Simulation summary

[r2SCAN+SOC] YBi(PO4)2 (I-4m2), valence-band holes: Seebeck coefficient at 300 K (doping 1e+18 per cm³) = 603 μV/K, Seebeck coefficient at 300 K (doping 1e+19 per cm³) = 406 μV/K, Seebeck coefficient at 300 K (doping 1e+20 per cm³) = 216 μV/K, Seebeck coefficient at 300 K (doping 1e+21 per cm³) = 60 μV/K
[r2SCAN+SOC] Sr3(BO3)2 (R-3c), electrons in the conduction band: Seebeck coefficient at 300 K (doping 1e+18 per cm³) = -400 μV/K, Seebeck coefficient at 300 K (doping 1e+19 per cm³) = -210 μV/K, Seebeck coefficient at 300 K (doping 1e+20 per cm³) = -67 μV/K
[r2SCAN+SOC] Pt2Ge3 (Pnma), valence-band holes (remark: The undoped crystal's own electrons and holes change the coefficient by 10 μV/K or more up to 10²¹ per cm³ at 300 K, up to 10²¹ at 600 K and up to 10²¹ at 900 K, and the second set's often at heavier doping and lower temperature too. Those values, of which some even have their sign reversed, hang on the overlap, and on giving electrons and holes the same relaxation time): Seebeck coefficient at 300 K (doping 1e+18 per cm³) = -3 μV/K, Seebeck coefficient at 300 K (doping 1e+19 per cm³) = -3 μV/K, Seebeck coefficient at 300 K (doping 1e+20 per cm³) = -3 μV/K, Seebeck coefficient at 300 K (doping 1e+21 per cm³) = -1 μV/K
[r2SCAN+SOC] ZrMo2O8 (C2/m), valence-band holes: Seebeck coefficient at 300 K (doping 1e+18 per cm³) = 683 μV/K, Seebeck coefficient at 300 K (doping 1e+19 per cm³) = 486 μV/K, Seebeck coefficient at 300 K (doping 1e+20 per cm³) = 292 μV/K, Seebeck coefficient at 300 K (doping 1e+21 per cm³) = 126 μV/K
[HSE06+SOC] InF2 (C2/c), electrons in the conduction band: Seebeck coefficient at 300 K (doping 1e+18 per cm³) = -410 μV/K, Seebeck coefficient at 300 K (doping 1e+19 per cm³) = -219 μV/K, Seebeck coefficient at 300 K (doping 1e+20 per cm³) = -72 μV/K
[r2SCAN+SOC] HoBi (Fm-3m), electrons (remark: The undoped crystal's own electrons and holes change the coefficient by 10 μV/K or more up to 10²¹ per cm³ at 300 K, up to 10²¹ at 600 K and up to 10²¹ at 900 K, and the second set's often at heavier doping and lower temperature too. Those values hang on the overlap, and on giving electrons and holes the same relaxation time. r2SCAN can close a real gap. In the DFT code and without spin-orbit coupling, HSE06 gives these bands no gap): Seebeck coefficient at 300 K (doping 1e+18 per cm³) = -6 μV/K, Seebeck coefficient at 300 K (doping 1e+19 per cm³) = -6 μV/K, Seebeck coefficient at 300 K (doping 1e+20 per cm³) = -7 μV/K, Seebeck coefficient at 300 K (doping 1e+21 per cm³) = -8 μV/K
[HSE06+SOC] Sr2AlSiP (P21/m), valence-band holes: Seebeck coefficient at 300 K (doping 1e+18 per cm³) = 416 μV/K, Seebeck coefficient at 300 K (doping 1e+19 per cm³) = 226 μV/K, Seebeck coefficient at 300 K (doping 1e+20 per cm³) = 82 μV/K
[r2SCAN+SOC] Al2SbAs (P-4m2), electrons: Seebeck coefficient at 300 K (doping 1e+18 per cm³) = -292 μV/K, Seebeck coefficient at 300 K (doping 1e+19 per cm³) = -123 μV/K, Seebeck coefficient at 300 K (doping 1e+20 per cm³) = -55 μV/K
[HSE06+SOC] AgAlGe2O6 (C2/c), valence-band holes: Seebeck coefficient at 300 K (doping 1e+18 per cm³) = 651 μV/K, Seebeck coefficient at 300 K (doping 1e+19 per cm³) = 453 μV/K, Seebeck coefficient at 300 K (doping 1e+20 per cm³) = 259 μV/K, Seebeck coefficient at 300 K (doping 1e+21 per cm³) = 89 μV/K
[HSE06+SOC] Cu2CdGeTe3S (Cm), valence-band holes: Seebeck coefficient at 300 K (doping 1e+18 per cm³) = 383 μV/K, Seebeck coefficient at 300 K (doping 1e+19 per cm³) = 200 μV/K, Seebeck coefficient at 300 K (doping 1e+20 per cm³) = 84 μV/K, Seebeck coefficient at 300 K (doping 1e+21 per cm³) = 40 μV/K
[r2SCAN+SOC] AlTe (P63/mmc), valence-band holes (remark: The undoped crystal's own electrons and holes change the coefficient by 10 μV/K or more up to 10¹⁸ per cm³ at 900 K, and the second set's often at heavier doping and lower temperature too. Those values hang on the gap, and on giving electrons and holes the same relaxation time. r2SCAN usually makes a gap too narrow. HSE06 gives these bands a gap of 1.38 eV): Seebeck coefficient at 300 K (doping 1e+18 per cm³) = 421 μV/K, Seebeck coefficient at 300 K (doping 1e+19 per cm³) = 230 μV/K, Seebeck coefficient at 300 K (doping 1e+20 per cm³) = 79 μV/K
[HSE06+SOC] 2H-MoSe2 (P63/mmc), electrons: Seebeck coefficient at 300 K (doping 1e+18 per cm³) = -577 μV/K, Seebeck coefficient at 300 K (doping 1e+19 per cm³) = -380 μV/K, Seebeck coefficient at 300 K (doping 1e+20 per cm³) = -196 μV/K, Seebeck coefficient at 300 K (doping 1e+21 per cm³) = -78 μV/K
[HSE06+SOC] Ag4HgGe2S7 (Cc), electrons in the conduction band: Seebeck coefficient at 300 K (doping 1e+18 per cm³) = -285 μV/K, Seebeck coefficient at 300 K (doping 1e+19 per cm³) = -116 μV/K, Seebeck coefficient at 300 K (doping 1e+20 per cm³) = -31 μV/K
[r2SCAN+SOC] Zn2SnSiAs4 (I-4), electrons: Seebeck coefficient at 300 K (doping 1e+18 per cm³) = -183 μV/K, Seebeck coefficient at 300 K (doping 1e+19 per cm³) = -107 μV/K, Seebeck coefficient at 300 K (doping 1e+20 per cm³) = -64 μV/K
[HSE06+SOC] PdB2O4 (I-42d), valence-band holes: Seebeck coefficient at 300 K (doping 1e+18 per cm³) = 683 μV/K, Seebeck coefficient at 300 K (doping 1e+19 per cm³) = 485 μV/K, Seebeck coefficient at 300 K (doping 1e+20 per cm³) = 288 μV/K, Seebeck coefficient at 300 K (doping 1e+21 per cm³) = 102 μV/K
[HSE06+SOC] Ba6Y2W3O18 (R-3m), valence-band holes: Seebeck coefficient at 300 K (doping 1e+18 per cm³) = 743 μV/K, Seebeck coefficient at 300 K (doping 1e+19 per cm³) = 545 μV/K, Seebeck coefficient at 300 K (doping 1e+20 per cm³) = 353 μV/K, Seebeck coefficient at 300 K (doping 1e+21 per cm³) = 180 μV/K
[r2SCAN+SOC] Ba2SnTe2S2 (P21/m), valence-band holes (remark: The undoped crystal's own electrons and holes change the coefficient by 10 μV/K or more up to 10¹⁸ per cm³ at 900 K, and the second set's often at heavier doping and lower temperature too. Those values hang on the gap, and on giving electrons and holes the same relaxation time. r2SCAN usually makes a gap too narrow. HSE06 gives these bands a gap of 1.30 eV): Seebeck coefficient at 300 K (doping 1e+18 per cm³) = 428 μV/K, Seebeck coefficient at 300 K (doping 1e+19 per cm³) = 237 μV/K, Seebeck coefficient at 300 K (doping 1e+20 per cm³) = 90 μV/K, Seebeck coefficient at 300 K (doping 1e+21 per cm³) = 16 μV/K
[r2SCAN+SOC] HfO2 (Pbca), electrons in the conduction band: Seebeck coefficient at 300 K (doping 1e+18 per cm³) = -553 μV/K, Seebeck coefficient at 300 K (doping 1e+19 per cm³) = -356 μV/K, Seebeck coefficient at 300 K (doping 1e+20 per cm³) = -172 μV/K, Seebeck coefficient at 300 K (doping 1e+21 per cm³) = -64 μV/K
[HSE06+SOC] Ca2GaGeN (P21/m), electrons in the conduction band: Seebeck coefficient at 300 K (doping 1e+18 per cm³) = -563 μV/K, Seebeck coefficient at 300 K (doping 1e+19 per cm³) = -365 μV/K, Seebeck coefficient at 300 K (doping 1e+20 per cm³) = -175 μV/K, Seebeck coefficient at 300 K (doping 1e+21 per cm³) = -43 μV/K
[HSE06+SOC] O-form P2O5, valence-band holes (remark: The holes are so heavy that they may hop rather than move in bands, which the calculation assumes): Seebeck coefficient at 300 K (doping 1e+18 per cm³) = 764 μV/K, Seebeck coefficient at 300 K (doping 1e+19 per cm³) = 566 μV/K, Seebeck coefficient at 300 K (doping 1e+20 per cm³) = 370 μV/K, Seebeck coefficient at 300 K (doping 1e+21 per cm³) = 186 μV/K
[r2SCAN+SOC] Zn2SnO4 (Cmmm), holes (remark: The undoped crystal's own electrons and holes change the coefficient by 10 μV/K or more up to 10¹⁸ per cm³ at 900 K, and the second set's often at heavier doping and lower temperature too. Those values hang on the gap, and on giving electrons and holes the same relaxation time. r2SCAN usually makes a gap too narrow. HSE06 gives these bands a gap of 2.49 eV): Seebeck coefficient at 300 K (doping 1e+18 per cm³) = 744 μV/K, Seebeck coefficient at 300 K (doping 1e+19 per cm³) = 546 μV/K, Seebeck coefficient at 300 K (doping 1e+20 per cm³) = 348 μV/K, Seebeck coefficient at 300 K (doping 1e+21 per cm³) = 156 μV/K
[HSE06+SOC] CuSnAsS4 (Imma), electrons in the conduction band: Seebeck coefficient at 300 K (doping 1e+18 per cm³) = -320 μV/K, Seebeck coefficient at 300 K (doping 1e+19 per cm³) = -169 μV/K, Seebeck coefficient at 300 K (doping 1e+20 per cm³) = -88 μV/K
[HSE06+SOC] SrMg2As2 (P-3m1), electrons: Seebeck coefficient at 300 K (doping 1e+18 per cm³) = -529 μV/K, Seebeck coefficient at 300 K (doping 1e+19 per cm³) = -332 μV/K, Seebeck coefficient at 300 K (doping 1e+20 per cm³) = -150 μV/K, Seebeck coefficient at 300 K (doping 1e+21 per cm³) = -36 μV/K
[HSE06+SOC] In2Te2S (I41md), valence-band holes: Seebeck coefficient at 300 K (doping 1e+18 per cm³) = 454 μV/K, Seebeck coefficient at 300 K (doping 1e+19 per cm³) = 270 μV/K, Seebeck coefficient at 300 K (doping 1e+20 per cm³) = 143 μV/K, Seebeck coefficient at 300 K (doping 1e+21 per cm³) = 63 μV/K